DFT results

| compound | theory | remark | result |
|---|---|---|---|
| BaNbO3(110)/Hf3Si2(110) interface | r2SCAN+rVV10 | - | work of separation 2.67 J/m²; shortest distance across 2.03 Å; contact potential -1.04 eV |
| PtSb(10-10)/Hf(0001) interface | r2SCAN+rVV10 | - | work of separation 3.29 J/m²; shortest distance across 2.65 Å; contact potential 0.03 eV |
| SnS(100)/ScNiSb(110) interface | r2SCAN+rVV10 | - | work of separation 1.02 J/m²; shortest distance across 2.51 Å; interface dipole -0.187 eV |
| K2SiF6(110)/BaSrTi2O6(100) [perovskite (110)] interface | r2SCAN+rVV10 | - | work of separation 0.385 J/m²; shortest distance across 2.78 Å; interface dipole 0.0868 eV |
| I4/mcm TiSb2(101) on Fm-3m CaO(100) | r2SCAN+rVV10 | this method failed a lab check: work of separation | work of separation 0.797 J/m² |
| CdSiAs2(110)/Si3Ge(210) [diamond structure (310)] interface | r2SCAN+rVV10 | - | work of separation 1.80 J/m²; shortest distance across 2.35 Å; interface dipole -0.274 eV |
| P63/mmc Ti2AlC(0001) on P21/c Pt5Se4(10-2), fit 3 | r2SCAN+rVV10 | - | work of separation 3.58 J/m²; shortest distance across 2.43 Å; contact potential -0.473 eV |
| Sb(0001)/Cu3Al(100) interface, coincidence cell 2 | r2SCAN+rVV10 | - | work of separation 1.14 J/m²; shortest distance across 2.70 Å; contact potential -0.414 eV |
| VRh3(110)/CuGaS2(110) interface | r2SCAN+rVV10 | this method failed a lab check: work of separation | work of separation 2.95 J/m² |
| Ni3P(110)/SrS(100) interface | r2SCAN+rVV10 | this method failed a lab check: work of separation | work of separation 1.04 J/m² |
| P-6m2 GaSe(0001) on P63/m Si3N4(0001) | r2SCAN+rVV10 | - | work of separation 0.41 J/m²; shortest distance across 2.73 Å; interface dipole -1.43 eV |
| AlAs(100)/MgF2(100) interface | r2SCAN+rVV10 | - | work of separation 1.07 J/m²; shortest distance across 1.73 Å; interface dipole 1.22 eV |